Computed values

[HSE06 hybrid DFT] HfSiO4 (hafnium silicate) (I4_1/amd, no. 141), fluorine-titanium pair (F_O–Ti_Hf): metastable trap level Et − Ev (-/2-) = 7.12 eV, metastable trap depth Ec − Et (-/2-) = 0.12 eV, metastable trap level Et − Ev (2-/3-) = 6.15 eV, metastable trap depth Ec − Et (2-/3-) = 1.09 eV
[r2SCAN meta-GGA] ScV3B8 (P6/mmm): volume-normalized absorption cross section of a small nanosphere in water (400–700 nm) = 15 μm²/μm³, volume-normalized absorption cross section of a small nanosphere in water (700–1350 nm) = 5.0 μm²/μm³
[r2SCAN meta-GGA] TaNi4P2 (P4_2/mnm, no. 136): N(EF) = 0.62 per eV per atom
[r2SCAN shifted to the HSE06 gap] CuInZrS3 (Cmcm): RI (long-wavelength limit) = 3.22, high-frequency dielectric constant = 10.4, refractive index at 589 nm = 3.67, long-wavelength birefringence = 0.155, birefringence at 589 nm = 0.652, direct absorption edge (α = 1 μm⁻¹) = 1.33 eV
[HSE06 hybrid DFT] SrPtAs, (11-20) film, about 11 Å thick (on the ordered crystal's own axes), with Ba for the outermost Sr: computed band-gap energy = 0.00 eV
[HSE06 + SOC] β-NaFeO2-type cadmium germanium nitride, conduction-band electrons: maximum PF/τ at 300 K = 1.7 ×10¹⁰ W/(m K² s), maximum PF/τ at 600 K = 4.8 ×10¹⁰ W/(m K² s), maximum PF/τ at 900 K = 8.6 ×10¹⁰ W/(m K² s)
[r2SCAN meta-GGA] Cs3RbGeSi3 (P-43n): magnetization M = 0.00 μB per atom
[r2SCANh] alpha-tin selenide, +3.38% shear, axes [010] and [001]: computed band-gap energy = 1.24 eV; vs measured: unstrained SnSe (orthorhombic, Pnma): band gap 0.9 eV
[r2SCAN meta-GGA] CaCoC2 (Cc, no. 9): (ρλ)_max (worst transport axis) = 484 ×10⁻¹⁶ Ω m², transport spin polarization = -100 %
[MS-B86bl] RuPt2NiAl4 (Cmmm, no. 65) (remark: doubtful: it includes the strain energy of another functional's geometry): E_form = -0.91 eV atom⁻¹
[r2SCAN meta-GGA] D022 vanadium trialuminide, +1.6% [100] uniaxial strain: lowest zone-center optical phonon frequency (negative if imaginary) = 227.2 cm^-1
[r2SCAN meta-GGA] La8Co3Rh (Cm, no. 8): modulus of rigidity (G) = 14.1 GPa, Young's modulus (Y) = 36.8 GPa, lateral contraction ratio ν = 0.30, D_calc = 5.80 g/cm3, bulk modulus under hydrostatic loading = 31.0 GPa, AU = 0.08